DFT results

| compound | space group | experimental value | theory | result |
|---|---|---|---|---|
| Ba3Ga3Rh | C2/m, no. 12 | - | r²SCAN | energy above hull 85 meV/atom; cohesive energy 3.34 eV/atom; states at Fermi level 0.64 per eV per atom; unenhanced Sommerfeld coefficient 10.50 mJ/(mol K²); density 5.60 g/cm³ |
| Cu2HgSe3SnTe | Cm, no. 8 | - | r2SCAN+rVV10 | energy above hull 30 meV/atom; cohesive energy 3.16 eV/atom; states at Fermi level 0.017 per eV per atom; unenhanced Sommerfeld coefficient 0.32 mJ/(mol K²); density 6.58 g/cm³; formation energy with spin-orbit coupling -0.273 eV/atom |
| BiPd4Sr | F-43m, no. 216 | - | r²SCAN | energy above hull 107 meV/atom; cohesive energy 3.80 eV/atom; states at Fermi level 0.95 per eV per atom; unenhanced Sommerfeld coefficient 13.44 mJ/(mol K²); density 10.27 g/cm³; formation energy with spin-orbit coupling -0.370 eV/atom |
| WNi6Al | P4/mmm | - | r²SCAN | energy above hull 24 meV/atom; cohesive energy 5.16 eV/atom; states at Fermi level 0.78 per eV per atom; unenhanced Sommerfeld coefficient 14.72 mJ/(mol K²); density 10.35 g/cm³; formation energy with spin-orbit coupling -0.227 eV/atom |
| Y6Pt5Ag | Immm | - | r²SCAN | energy above hull 59 meV/atom; cohesive energy 5.79 eV/atom; states at Fermi level 0.58 per eV per atom; unenhanced Sommerfeld coefficient 16.4 mJ/(mol K²); density 10.43 g/cm³; formation energy with spin-orbit coupling -1.101 eV/atom |
| CaSnZn | P6_3mc, no. 186 | - | r²SCAN | energy above hull 0.0 meV/atom; cohesive energy 2.86 eV/atom; states at Fermi level 0.09 per eV per atom; unenhanced Sommerfeld coefficient 0.60 mJ/(mol K²); density 5.26 g/cm³; formation energy with spin-orbit coupling -0.591 eV/atom |
| LaPd4Cu2Al | R-3m | - | r²SCAN | energy above hull 104 meV/atom; cohesive energy 4.53 eV/atom; states at Fermi level 0.43 per eV per atom; unenhanced Sommerfeld coefficient 8.16 mJ/(mol K²); density 8.98 g/cm³ |
| La6RuSe5 | C2/m | - | r2SCAN+rVV10 | energy above hull 10 meV/atom; cohesive energy 5.72 eV/atom; states at Fermi level 0.76 per eV per atom; unenhanced Sommerfeld coefficient 21.5 mJ/(mol K²); density 6.50 g/cm³ |
| GaNa4Np3S8 | R-3m, no. 166 | - | r²SCAN | energy above hull 79 meV/atom; cohesive energy 4.39 eV/atom; states at Fermi level 0.28 per eV per atom; unenhanced Sommerfeld coefficient 10.4 mJ/(mol K²); density 5.12 g/cm³; formation energy with spin-orbit coupling -1.618 eV/atom |
| K6SbF12 | R-3 | - | r²SCAN | energy above hull 66 meV/atom; cohesive energy 3.62 eV/atom; states at Fermi level 0.64 per eV per atom; unenhanced Sommerfeld coefficient 28.7 mJ/(mol K²); density 2.46 g/cm³; formation energy with spin-orbit coupling -2.657 eV/atom |
| In6Pt5Sr3 | Pmmn, no. 59 | - | r²SCAN | energy above hull 28 meV/atom; cohesive energy 4.23 eV/atom; states at Fermi level 0.50 per eV per atom; unenhanced Sommerfeld coefficient 16.5 mJ/(mol K²); density 10.16 g/cm³; formation energy with spin-orbit coupling -0.763 eV/atom |
| F6FeSr | R-3m, no. 166 | - | r2SCAN+U | energy above hull 11 meV/atom; states at Fermi level 0.32 per eV per atom; unenhanced Sommerfeld coefficient 6.08 mJ/(mol K²); density 4.26 g/cm³ |
| NiRh2InB | P4/mmm | - | r²SCAN | energy above hull 5 meV/atom; cohesive energy 5.23 eV/atom; states at Fermi level 0.11 per eV per atom; unenhanced Sommerfeld coefficient 1.30 mJ/(mol K²); density 9.87 g/cm³ |
| Cs2I6V | R-3m, no. 166 | - | r2SCAN+U+rVV10 | energy above hull 51 meV/atom; states at Fermi level 1.08 per eV per atom; unenhanced Sommerfeld coefficient 22.86 mJ/(mol K²); density 4.90 g/cm³; formation energy with spin-orbit coupling -1.051 eV/atom |
| Al5Co2Hf | I4/mmm, no. 139 | - | r²SCAN | energy above hull 14 meV/atom; cohesive energy 4.70 eV/atom; states at Fermi level 0.37 per eV per atom; unenhanced Sommerfeld coefficient 6.88 mJ/(mol K²); density 6.33 g/cm³; formation energy with spin-orbit coupling -0.476 eV/atom |
| Al2Ho3 | P4_2/mnm, no. 136 | Al2Ho3 (phase not stated): density = 7.232 g/cm³ (X-ray density) | r²SCAN | energy above hull 14 meV/atom; states at Fermi level 0.65 per eV per atom; unenhanced Sommerfeld coefficient 7.70 mJ/(mol K²); density 7.23 g/cm³; net moment without 4f moments 0.00 μB per formula unit |
| Pt5Ge | C2/m | - | r²SCAN | energy above hull 102 meV/atom; cohesive energy 5.49 eV/atom; states at Fermi level 0.66 per eV per atom; unenhanced Sommerfeld coefficient 9.36 mJ/(mol K²); density 18.91 g/cm³; formation energy with spin-orbit coupling -0.092 eV/atom |
| Y15HfO24 | C2 | - | r²SCAN | energy above hull 27 meV/atom; cohesive energy 7.23 eV/atom; states at Fermi level 0.11 per eV per atom; unenhanced Sommerfeld coefficient 10.4 mJ/(mol K²); density 5.32 g/cm³; formation energy with spin-orbit coupling -3.820 eV/atom |
| Au2BaBiSb | P4/nmm, no. 129 | - | r2SCAN+rVV10 | energy above hull 5 meV/atom; cohesive energy 3.68 eV/atom; states at Fermi level 0.39 per eV per atom; unenhanced Sommerfeld coefficient 4.55 mJ/(mol K²); density 10.46 g/cm³; formation energy with spin-orbit coupling -0.630 eV/atom |
| Bi2CTi4 | Pbam, no. 55 | - | r²SCAN | energy above hull 69 meV/atom; cohesive energy 4.84 eV/atom; states at Fermi level 0.70 per eV per atom; unenhanced Sommerfeld coefficient 11.55 mJ/(mol K²); density 7.96 g/cm³; formation energy with spin-orbit coupling -0.402 eV/atom |
| VRh2Zn | P4/mmm | - | r²SCAN | energy above hull 60 meV/atom; cohesive energy 4.71 eV/atom; states at Fermi level 0.53 per eV per atom; unenhanced Sommerfeld coefficient 5.00 mJ/(mol K²); density 9.92 g/cm³ |
| C3N3Sb2Zr8 | P-3m1, no. 164 | - | r²SCAN | energy above hull 101 meV/atom; cohesive energy 6.74 eV/atom; states at Fermi level 0.41 per eV per atom; unenhanced Sommerfeld coefficient 15.4 mJ/(mol K²); density 7.26 g/cm³; formation energy with spin-orbit coupling -1.253 eV/atom |
| MgNiO12P3Ti | R3c, no. 161 | - | r2SCAN+U | energy above hull 67 meV/atom; states at Fermi level 0.09 per eV per atom; unenhanced Sommerfeld coefficient 4.0 mJ/(mol K²); density 3.24 g/cm³ |
| Y8CP3S3 | R-3m | - | r²SCAN | energy above hull 40 meV/atom; cohesive energy 5.75 eV/atom; states at Fermi level 0.36 per eV per atom; unenhanced Sommerfeld coefficient 12.8 mJ/(mol K²); density 4.43 g/cm³ |
| AuGe2Te2 | C2/c | - | r2SCAN+rVV10 | energy above hull 111 meV/atom; cohesive energy 3.34 eV/atom; states at Fermi level 0.30 per eV per atom; unenhanced Sommerfeld coefficient 3.55 mJ/(mol K²); density 7.73 g/cm³; formation energy with spin-orbit coupling 0.044 eV/atom |
| InSc4Zr | Pmmm, no. 47 | - | r²SCAN | energy above hull 90 meV/atom; cohesive energy 4.20 eV/atom; states at Fermi level 0.99 per eV per atom; unenhanced Sommerfeld coefficient 14.04 mJ/(mol K²); density 4.52 g/cm³ |
| CuO15V6 | P1, no. 1 | - | r2SCAN+U | energy above hull 17 meV/atom; states at Fermi level 0.21 per eV per atom; unenhanced Sommerfeld coefficient 10.8 mJ/(mol K²); density 3.86 g/cm³ |
| Fe2S2Y5 | Cmcm, no. 63 | - | r²SCAN | energy above hull 154 meV/atom; cohesive energy 4.84 eV/atom; states at Fermi level 0.56 per eV per atom; unenhanced Sommerfeld coefficient 11.88 mJ/(mol K²); density 5.18 g/cm³ |
| Bi4TiZr3 | Pmmn, no. 59 | - | r2SCAN+rVV10 | energy above hull 84 meV/atom; cohesive energy 4.50 eV/atom; states at Fermi level 0.54 per eV per atom; unenhanced Sommerfeld coefficient 10.08 mJ/(mol K²); density 9.67 g/cm³; formation energy with spin-orbit coupling -0.350 eV/atom |
| AlB2-type titanium diboride (TiB2) | - | cohesive energy = 435 kcal/mol (298 K), Sommerfeld coefficient = 1.08 mJ/(mol K²), density = 4.5 g/cm³ (whisker) | r²SCAN | energy above hull 0.0 meV/atom; cohesive energy 6.80 eV/atom; states at Fermi level 0.12 per eV per atom; unenhanced Sommerfeld coefficient 0.87 mJ/(mol K²); density 4.52 g/cm³ |
| LuNiB4 | Pbam | - | r²SCAN | energy above hull 0.0 meV/atom; cohesive energy 6.22 eV/atom; states at Fermi level 0.29 per eV per atom; unenhanced Sommerfeld coefficient 4.14 mJ/(mol K²); density 8.34 g/cm³ |
| Y2Pd4AlSi3 | P-4m2 | - | r²SCAN | energy above hull 32 meV/atom; cohesive energy 5.18 eV/atom; states at Fermi level 0.47 per eV per atom; unenhanced Sommerfeld coefficient 11.1 mJ/(mol K²); density 6.85 g/cm³ |